- RuAuF6 (space group #166): DFT-r2SCAN volume of the unit cell (hexagonal axes) 317.7 Å³, number of formula units Z 3
- Ca5(BO3)3F (space group #8): SCAN volume of the unit cell (36 atoms) 448.6 Å³